Within r²SCAN+rVV10, ordered In0.75Ga0.25Sb in #121 is found to have a calculated E_g^dir of 0.16 eV and a calculated energy gap including spin-orbit interaction of 0.00 eV.

Within r²SCAN, SmPdZn in #189 is found to have a superconducting critical temperature T_c at μ* = 0.10 without 4f magnetic moments of 3.5 K and a superconducting critical temperature T_c at μ* = 0.16 without 4f magnetic moments of 1.8 K.

MgAu2Al in #194 was studied in r²SCAN, where its 5d-projected local density of states at the Fermi level per eV per gold atom equals 0.055 and its 3p-projected local density of states at the Fermi level per eV per aluminum atom equals 0.38.

Within r²SCAN, NaUO2(BO3) in #57 is found to have a calculated lowest direct energy gap with spin–orbit effects of 2.10 eV.

F on S's site in Cu2In2SeS3 in C2 (site 4c at 0.25 0.74 0.72) was studied in r²SCAN with HSE06 band edges (remark: further charges may be stable), where its E(1+/1-) - E_VBM equals 0.98 eV and its E_CBM - E(1+/1-) equals 0.10 eV.

Within HSE, a thin (110)-oriented layer of GdCu2In (approximately 9 Å thick) is found to have a workfunction of 3.44 eV.

Within GGA-PBEsol, CsAg2PS4 in #121 is found to have a hole effective mass (harmonic mean over directions) of 0.680 m_0, a second-order elastic constant C11 of 62.51 GPa, a second-order elastic constant C12 of 66.17 GPa, a second-order elastic constant C13 of 31.06 GPa and a second-order elastic constant C33 of 48.13 GPa.

Within r²SCAN, Ba4ZrTi3O12 in I4mm (remark: has imaginary modes) is found to have an ε_∞ of 5.28, a refr. index of 2.30, a linear birefringence of 0.084, an optical reflectivity at photon energies below E_g of 0.155, a high-frequency polarizability α_∞ of 37.5 Å³ per formula unit and an ω_LO,max of 769 cm-1.

MgPd14Sn in #123 was studied in r²SCAN, where its minimum magnesium–palladium bond distance d_min equals 2.77 Å, its shortest Pd–Pd distance equals 2.78 Å and its minimum palladium–tin bond distance d_min equals 2.78 Å.

HfCuGa in #194 was studied in r²SCAN, where its wavelength of the reflectance dip equals 430 nm and its dip reflectance equals 38 %.

ordered BaIn0.5Ga1.5Sn2 in #115 was studied in r²SCAN, where its single-crystal elastic constant C11 equals 58.7 GPa, its single-crystal elastic constant C12 equals 53.4 GPa, its single-crystal elastic constant C13 equals 24.9 GPa, its single-crystal elastic constant C33 equals 76.8 GPa, its single-crystal elastic constant C44 equals 25.0 GPa and its single-crystal elastic constant C66 equals 11.2 GPa.

TiCo2Si6 in #164 (-1% (11-20) biaxial strain) was studied in revTPSS, where its DOS within ~0.2 eV of E_F equals 0.354 states/eV per atom.

Ti6CrMn5 in Cmmm was studied in MACE-MPA-0 (machine-learned potential), where its E_f equals -0.24 eV per atom.

Sr2Rh3Pt in R-3m was studied in r²SCAN, where its incompressibility K equals 121 GPa.

Na2BiSnBr8 in #10 was studied in r²SCAN+rVV10, where its CBM effective mass equals 2.70 m_0.

Cs2MgV3F12 in #12 was studied in r²SCAN+U, where its calculated bandgap equals 0.00 eV.

Electrons in Lu2O3 in R-3c was studied in r²SCAN+SOC, where its S (600 K, doping 1e+18 cm⁻³) equals -471 μV K⁻¹, its S (600 K, doping 1e+19 cm⁻³) equals -277 μV K⁻¹ and its S (600 K, doping 1e+20 cm⁻³) equals -109 μV K⁻¹.

C15H19NO4 in #2 was studied in r²SCAN+rVV10, where its calculated E_g^dir equals 3.58 eV.

YbOs2Al10 in #63 was studied in r²SCAN, where its ρλ along the worst axis equals 43.7 ×10⁻¹⁶ Ω m².

LaAgSn2Se4 in #10 was studied in r²SCAN+rVV10 shifted to the HSE06 gap, where its 589 nm refractive index along an indicatrix axis inclined at 38° to a equals 4.26, its refractive index n for 589 nm light polarised at 18° to the c axis equals 4.90 and its refractive index n along [010] at λ = 589 nm equals 5.07.

Within r²SCAN, Y3ScO6 in #148 is found to have a hole Fröhlich polaron binding energy of 367 meV and an electron Fröhlich polaron binding energy of 147 meV.

Pt2Ga3 on O-terminated diamond(110) was studied in r²SCAN with HSE06 band edges (remark: this method failed its lab check), where its n-type barrier height equals 3.48 eV and its p-type barrier height equals 1.82 eV.

Nb2MnCo9 in #123 was studied in r²SCAN+SOC, where its spin magnetisation equals 1.08 T.

Within r²SCAN, Rh6Sn4B in #194 is found to have an average Rh Bader charge of -0.50 e, an average Sn Bader charge of 0.71 e and an average B Bader charge of 0.17 e.

Within r²SCAN, BaPtF in #166 (temperature: 300 K) is found to have a phonon thermal conductivity of 6.3 W/(m K), an isotopically pure κ_ph of 6.4 W/(m K), a lattice thermal conductivity at a crystallite size of 100 nm of 3.9 W/(m K), a lattice thermal diffusivity of 3.7 mm²/s, a constant-volume volumetric heat capacity ρc_v of 1.72 MJ/(m³ K) and a heat-capacity-weighted anharmonic linewidth (% of frequency) of 2.4.

an orthorhombic WTe2(001)/triclinic HfZrO4(110) [baddeleyite (110)] junction was studied in r²SCAN+rVV10, where its minimum distance across the interface d_min equals 2.91 Å and its interfacial dipole equals -0.156 eV.

cadmium(II) sulfide in #186 was studied in r²SCAN and r²SCAN+rVV10 (remark: signs depend on the cell's orientation), where its Pockels tensor component r33 (electronic part) equals -2.06 pm/V, its Pockels tensor component r13 (electronic part) equals 1.08 pm/V and its Pockels tensor component r51 (electronic part) equals 1.08 pm/V.

glassy Al0.53Nb0.47O1.97 was studied in r²SCAN (remark: a learned potential made the glass), where its static relative permittivity equals 15.3.

Within LDA, a neutral Si vacancy (V_Si) (next to 1 Si and 3 Sn) in ordered Sn0.4375Ge0.3125Si0.25 in #1 (supercell size: 32 atoms) is found to have a calculated occupied-unoccupied gap of 0.000 eV.

Within r²SCAN, lithium titanyl phosphate in #2 is found to have a single-crystal elastic constant C11 of 122 GPa, a single-crystal elastic constant C12 of 56.7 GPa, a single-crystal elastic constant C13 of 82.6 GPa, a single-crystal elastic constant C22 of 159 GPa, a single-crystal elastic constant C23 of 57.7 GPa and a single-crystal elastic constant C33 of 181 GPa.

bismuth pentafluoride in #87 was studied in r²SCAN+rVV10 and r²SCAN, where its dimensionless Fröhlich coupling strength for electrons equals 4.34, its electron-polaron binding energy E_b equals 166 meV, its e⁻ polaron eff. mass equals 2.7 m_0, its Fröhlich coupling constant α for holes equals 14.2 and its effective LO phonon energy ħω_LO equals 36 meV.

Within r²SCAN, Pt3Ge2Si2 in C2/m is found to have a density of states at the Fermi level of 0.25 per eV per atom.